First-principles data

## Ta-Co compound TaCo3 (P63/mmc), double counting: fixed, bands: r2scan, kelvin: 600
r2SCAN+DMFT at 600 K with a fixed double counting results
magnetic ions' share of the states at the poorer edge of the gap by DMFT, taken as 0 if there is no gap or a wide band sets it: 0.00 %

## nickel germanide Ni7Ge4 (Imm2)
PBEsol+DMFT at 600 K with a fixed double counting results
magnetic ions' share of the states at the poorer edge of the gap by DMFT, taken as 0 if there is no gap or a wide band sets it: 0.00 %

## SmCrCoSi2 (P4/nmm), double counting: fixed, bands: pbesol, kelvin: 600
PBEsol+DMFT at 600 K with a fixed double counting results
remark: 4f levels left out
magnetic ions' share of the states at the poorer edge of the gap by DMFT, taken as 0 if there is no gap or a wide band sets it: 0.00 %

## vanadium digermanide (P6222), double counting: fixed, bands: pbesol, kelvin: 600
PBEsol+DMFT at 600 K with a fixed double counting results
magnetic ions' share of the states at the poorer edge of the gap by DMFT, taken as 0 if there is no gap or a wide band sets it: 0.00 %

## full-Heusler Mn2TiAl, double counting: fixed, bands: r2scan, kelvin: 600
r2SCAN+DMFT at 600 K with a fixed double counting results
magnetic ions' share of the states at the poorer edge of the gap by DMFT, taken as 0 if there is no gap or a wide band sets it: 0.00 %

## magnesium manganese germanide MgMnGe (P4/nmm)
PBEsol+DMFT at 600 K with a fixed double counting results
magnetic ions' share of the states at the poorer edge of the gap by DMFT, taken as 0 if there is no gap or a wide band sets it: 0.00 %
mean lasting moment of the Mn atoms by DMFT: 2.99 μB

## Ba2Fe3CdAs4 (P4/nmm), double counting: fixed, bands: r2scan, kelvin: 600
r2SCAN+DMFT at 600 K with a fixed double counting results
magnetic ions' share of the states at the poorer edge of the gap by DMFT, taken as 0 if there is no gap or a wide band sets it: 0.00 %

## Ba3Mn4Zn3As4Te4 (I-4m2), double counting: following, kelvin: 600
r2SCAN+DMFT at 600 K results
magnetic ions' share of the states at the poorer edge of the gap by DMFT, taken as 0 if there is no gap or a wide band sets it: 12 %

## Mn-Fe compound Mn2Fe (I4/mmm)
r2SCAN+DMFT at 600 K with a fixed double counting results
magnetic ions' share of the states at the poorer edge of the gap by DMFT, taken as 0 if there is no gap or a wide band sets it: 0.00 %

## manganese mononitride (F-43m), double counting: fixed, bands: pbesol, kelvin: 600
PBEsol+DMFT at 600 K with a fixed double counting results
magnetic ions' share of the states at the poorer edge of the gap by DMFT, taken as 0 if there is no gap or a wide band sets it: 0.00 %
mean lasting moment of the Mn atoms by DMFT: 2.56 μB

## AlIr2O6 (P321), double counting: following, kelvin: 600
r2SCAN+DMFT at 600 K results
magnetic ions' share of the states at the poorer edge of the gap by DMFT, taken as 0 if there is no gap or a wide band sets it: 0.00 %

## cobalt palladium tantalum selenide Co2PdTa4Se12 (C2/m)
PBEsol+DMFT at 600 K with a fixed double counting results
magnetic ions' share of the states at the poorer edge of the gap by DMFT, taken as 0 if there is no gap or a wide band sets it: 0.00 %